Calculated properties

We ran GGA-PBEsol on PbZnSc4 (P-6m2, no. 187) and found that its conventional cell volume (6 atoms) is 128.8 Å³ and its volume per atom is 21.46 Å³.
When RbHgScTe3 (Cmcm) is calculated with r2SCAN+rVV10, the conventional cell volume (Z = 4) is 792.7 Å³.
We ran GGA-PBE on Ir2AcB2 (I4/mmm, no. 139) and found that its conventional cell volume (Z = 2) is 166.2 Å³.
We ran r²SCAN on cubic aluminum nitride (F-43m, no. 216) and found that its conventional cell volume (Z = 4) is 83.84 Å³.
When ordered Hf0.75Ti0.25N (Imm2, no. 44) is calculated with LDA, the conventional cell volume (16 atoms) is 170.8 Å³.
We ran r²SCAN on MgCa2Sr (P4mm, no. 99) and found that its conventional cell volume is 161.4 Å³ and its number of formula units Z is 1.
When lead sulfide (PbS) (P63/mmc, no. 194) is calculated with MACE-MPA-0 (machine-learned potential), the conventional cell volume (Z = 2) is 110.3 Å³.
We ran PET-MAD-S 1.6 (machine-learned potential) on VNbTa2Ti2Si12 (C2, no. 5) and found that its conventional cell volume (Z = 2) is 498.9 Å³ and its volume per atom is 13.86 Å³.
When Ru2HfSc (P4/mmm, no. 123) is calculated with PET-MAD-S 1.6 (machine-learned potential), the conventional cell volume (Z = 1) is 66.83 Å³.
When Mg4AsBr3Cl2 (P-62m, no. 189) is calculated with PET-OMAD-S+D3(BJ) (machine-learned potential), the conventional cell volume (Z = 1) is 252.1 Å³.
We ran MACE-MPA-0 (machine-learned potential) on Cu2PbO3 (Cmmm, no. 65) and found that its conventional cell volume (12 atoms) is 171.2 Å³.
When AuPt2S2Cl2 (C2/m, no. 12) is calculated with r2SCAN+D4, the conventional cell volume (Z = 4) is 634.2 Å³.
When Hg3MgSTe3 (Amm2, no. 38) is calculated with HSE, the conventional cell volume is 518.5 Å³ and the number of formula units Z is 2.
We ran r²SCAN on PtSrP2 (P2/m, no. 10) and found that its conventional cell volume (Z = 1) is 86.92 Å³.
When WVTiN3 (P-6, no. 174) is calculated with MS-B86bl, the conventional cell volume is 56.86 Å³ and the number of formula units Z is 1.
We ran rev-vdW-DF2 on In2AlPBi2 (I-4m2, no. 119) and found that its conventional cell volume (Z = 2) is 394.4 Å³.